Simulation summary

Calculations on HfZrV2N4 [P4/mmm] with MACE-MPA-0 (machine-learned potential) (remark: without LO-TO splitting) yield an ω_max(Γ) of 534 cm^-1.
With r²SCAN, we obtain for orthorhombic CrB3C [Pmn21] an incompressibility of 286 GPa.
Calculations on hexagonal diamond Si (under 2 GPa pressure) with rSCAN yield a hole effective mass mh* harmonically averaged over directions of 0.250 m₀. In experiments on Si (phase not stated) at ambient pressure, the hole mass is 0.16 m_e (smallest effective mass).
With r2SCAN+U, we obtain for rhombohedral CaMnO3 [R-3c] a ρ_calc of 4.61 g/cm^3 and an energy relative to competing phases of 22 meV/atom.
With r2SCAN+rVV10, we obtain for cubic LiMgAs [F-43m] a me* of 0.30 m₀.
With r²SCAN, we obtain for behierite (TaBO4) (temperature: 300, grain: 20) a lattice thermal conductivity along the most conductive direction at 300 K (BTE, r2SCAN) of 52.13 W m-1 K-1, a minimum principal component of κph(300 K) from the BTE at the r²SCAN level of 43.09 W m-1 K-1, a κph anisotropy ratio (max/min, 300 K, r2SCAN-BTE) of 1.21, a Tr(κL)/3 of the isotopically pure material at 300 K (BTE, r2SCAN functional) of 46.26 W m-1 K-1, a mean relative phonon linewidth at 300 K (BTE, r2SCAN) of 0.6 % and an off-diagonal share of the lattice thermal conductivity at 300 K from r2SCAN Boltzmann transport of 1 %.
Calculations on tetragonal ScGaAlN3 [I4mm] (+3% shear deformation between [110] and [001]) with PBEsol yield a calculated bandgap of 0.68 eV.
With PET-OMAD-S (machine-learned potential), we obtain for BAlP2 [P-4m2] a second-order elastic constant C44 of 76.14 GPa, a Poisson's ratio from the Hill-averaged bulk and shear moduli of 0.269, a Vickers hardness HV from an empirical formula of 9.162 GPa, a longitudinal sound velocity vl (polycrystalline) of 8.525 km s⁻¹, a transverse wave speed cT in a polycrystalline solid of 4.792 km s⁻¹ and a Debye temperature ΘD from the average sound velocity of 634.4 K.